Calculated properties

Within r²SCAN+rVV10, a (11-20)-oriented InGdBa3S6 surface [#167] (top layer 2 Ba, then 2 S) is found to have an empty surface states below conduction bottom of 0.13 eV and a tensile surface stress averaged over directions of 0.3 N/m.

Within r²SCAN+U, the (100) surface of CoSn2O5 [Cmcm] (ending in half a plane of CoSn2O5 over CoSn2O5) is found to have an empty surface states below conduction bottom of 0.17 eV and a tensile surface stress averaged over directions of 1.6 N/m.

a (110)-oriented MnNa5O4 surface [#31] (top layer Na, then Na and O) was studied in r²SCAN+U, where its empty surface states below conduction bottom equals 1.15 eV and its tensile surface stress averaged over directions equals 0.2 N/m.

The (001) surface of DyAsTe [Pnma] (ending in Dy over Te) was studied in DFT-r2SCAN (remark: 4f levels left out), where its empty surface states below conduction bottom equals 0.13 eV and its tensile surface stress averaged over directions equals 0.1 N/m.